Simulation summary

formula; symmetry; functional; density of states at the Fermi energy [per eV per atom]
ScPt2Zn; I4/mmm; r2SCAN; 0.27